r²SCAN+rVV10 run on ordered Ga₀.₇₅Al₀.₂₅Sb (P4̄3m) finished: equilibrium volume at 300 K = 28.83 A^3/atom, theoretical density at a temperature of 300 K = 5.21 g cm⁻³, static bulk modulus = 56 GPa, K(T = 0 K) = 56 GPa, K(T = 300 K) = 55 GPa, Cp at 300 K = 47.2 J/(mol K)
r²SCAN+rVV10 run on SiTe₂ (I4̄2d) finished: S_vib at 50 K = 24.6 J/(mol K), S_vib at 100 K = 52.8 J/(mol K), S_vib at 200 K = 91.8 J/(mol K), S_vib at 298 K = 118.2 J/(mol K), S_vib at 600 K = 168.0 J/(mol K), S_vib at 1000 K = 205.8 J/(mol K)
r2SCAN run on Na₃Y(CO₃)₃ (Ama2) finished: S_vib at 50 K = 19 J/(mol K), S_vib at 100 K = 80 J/(mol K), S_vib at 200 K = 205 J/(mol K), S_vib at 298 K = 301 J/(mol K), S_vib at 600 K = 510 J/(mol K), S_vib at 1000 K = 691 J/(mol K)
r2SCAN run on MgHgS2 (Cm) finished: heat capacity at constant volume (50 K) = 30.8 J/(mol K), heat capacity at constant volume (100 K) = 54.8 J/(mol K), heat capacity at constant volume (200 K) = 81.6 J/(mol K), heat capacity at constant volume (298 K) = 90.8 J/(mol K), heat capacity at constant volume (600 K) = 97.2 J/(mol K), heat capacity at constant volume (1000 K) = 98.8 J/(mol K)
PBEsol+DMFT run on Ta₃Cr intermetallic (P4/mmm) finished: Sommerfeld coefficient γ = 14.760 mJ/(mol K²)
PBEsol+DMFT run on Nb₂GeAs₃ (P4̄m2) finished: Sommerfeld coefficient γ = 3.954 mJ/(mol K²)
PBEsol+DMFT run on CaRhN (calcium rhodium nitride) (P4/mmm) finished: Sommerfeld coefficient γ = 4.401 mJ/(mol K²)
r²SCAN+rVV10 run on AcCI (C2/m) finished: energy above hull (E_hull) = 0.0 meV/atom, energy of cohesion = 5.38 eV/atom, DOS at the Fermi level = 0.29 per eV per atom, bare Sommerfeld coefficient = 2.07 mJ/(mol K²), ρ_calc = 6.56 g cm⁻³, spin-orbit-corrected formation energy per atom = -1.031 eV/atom
r2SCAN run on Ce₂USe₃S₃ (P6̄2m) finished: energy above hull (E_hull) = 43 meV/atom, energy of cohesion = 5.21 eV/atom, DOS at the Fermi level = 1.07 per eV per atom, bare Sommerfeld coefficient = 22.77 mJ/(mol K²), ρ_calc = 7.02 g cm⁻³, spin-orbit-corrected formation energy per atom = -1.907 eV/atom
r²SCAN+rVV10 run on ZrCl₃ (zirconium chloride) (C2/m) finished: heat capacity at constant volume (50 K) = 28.0 J/(mol K), heat capacity at constant volume (100 K) = 58.0 J/(mol K), heat capacity at constant volume (200 K) = 84.0 J/(mol K), heat capacity at constant volume (298 K) = 92.0 J/(mol K), heat capacity at constant volume (600 K) = 97.6 J/(mol K), heat capacity at constant volume (1000 K) = 99.2 J/(mol K); vs measured: ZrCl3 (phase not stated): heat capacity 96 J/(mol K) (298 K)
PBEsol+DMFT run on VPtAl2 (P4/mmm) finished: Sommerfeld coefficient γ = 18.544 mJ/(mol K²)
r2SCAN run on 2H-AgGaO₂ finished: heat capacity at constant volume (50 K) = 16.0 J/(mol K), heat capacity at constant volume (100 K) = 35.6 J/(mol K), heat capacity at constant volume (200 K) = 64.0 J/(mol K), heat capacity at constant volume (298 K) = 79.2 J/(mol K), heat capacity at constant volume (600 K) = 93.6 J/(mol K), heat capacity at constant volume (1000 K) = 97.6 J/(mol K)
PBEsol+DMFT run on MgRh₂In intermetallic (Fm3̄m) finished: Sommerfeld coefficient γ = 3.620 mJ/(mol K²)
r2SCAN run on Ir4PdB4 (P-1) finished: energy above hull (E_hull) = 31 meV/atom, energy of cohesion = 6.62 eV/atom, DOS at the Fermi level = 0.33 per eV per atom, bare Sommerfeld coefficient = 7.11 mJ/(mol K²), ρ_calc = 13.3 g cm⁻³, spin-orbit-corrected formation energy per atom = -0.224 eV/atom
r2SCAN run on Y₂GaSi (yttrium gallium silicide) (Amm2) finished: energy above hull (E_hull) = 0.0 meV/atom, energy of cohesion = 4.80 eV/atom, DOS at the Fermi level = 0.33 per eV per atom, bare Sommerfeld coefficient = 3.12 mJ/(mol K²), ρ_calc = 5.02 g cm⁻³
r2SCAN run on Ti₂₀Se₁₉ (titanium selenide) (P1) finished: energy above hull (E_hull) = 62 meV/atom, energy of cohesion = 4.83 eV/atom, DOS at the Fermi level = 0.30 per eV per atom, bare Sommerfeld coefficient = 28.1 mJ/(mol K²), ρ_calc = 5.85 g cm⁻³
r2SCAN run on Y3Pd3InAl2 (Amm2) finished: energy above hull (E_hull) = 12 meV/atom, energy of cohesion = 4.70 eV/atom, DOS at the Fermi level = 0.66 per eV per atom, bare Sommerfeld coefficient = 14.04 mJ/(mol K²), ρ_calc = 6.78 g cm⁻³
r2SCAN run on Nb₃Au₂ intermetallic (I4/mmm) finished: S_vib at 50 K = 21.0 J/(mol K), S_vib at 100 K = 67.0 J/(mol K), S_vib at 200 K = 138.0 J/(mol K), S_vib at 298 K = 184.5 J/(mol K), S_vib at 600 K = 270.0 J/(mol K), S_vib at 1000 K = 333.0 J/(mol K)
r2SCAN run on Ca₂Mn₂Ge₂N (C2/m) finished: energy above hull (E_hull) = 0.0 meV/atom, energy of cohesion = 4.04 eV/atom, DOS at the Fermi level = 0.24 per eV per atom, bare Sommerfeld coefficient = 3.99 mJ/(mol K²), ρ_calc = 4.67 g cm⁻³
r2SCAN run on CaCuZnGe₂ (calcium copper zinc germanide) (I4̄m2) finished: energy above hull (E_hull) = 0.0 meV/atom, energy of cohesion = 3.46 eV/atom, DOS at the Fermi level = 0.19 per eV per atom, bare Sommerfeld coefficient = 2.25 mJ/(mol K²), ρ_calc = 5.79 g cm⁻³
PBEsol+DMFT run on ZnPt4Ni2Pd2 (Imm2) finished: Sommerfeld coefficient γ = 43.110 mJ/(mol K²)
PBEsol run on VSe (vanadium selenide) (P6̄m2) finished: S at 298.15 K = 52.94 J/(mol K)
PET-MAD, harmonic, at constant volume, on a structure that the potential relaxed and DFT didn't run on Mg₃ScN₃ (magnesium scandium nitride) (P6₃/mmc) finished: constant-volume heat capacity CV at 298 K (MLIP, harmonic approximation) = 130.9 J/(mol K)
r²SCAN+rVV10 run on MnAl₂Te₄ (manganese aluminum telluride) (I4̄) finished: S_vib at 50 K = 47.6 J/(mol K), S_vib at 100 K = 112.0 J/(mol K), S_vib at 200 K = 205.1 J/(mol K), S_vib at 298 K = 268.8 J/(mol K), S_vib at 600 K = 386.4 J/(mol K), S_vib at 1000 K = 474.6 J/(mol K)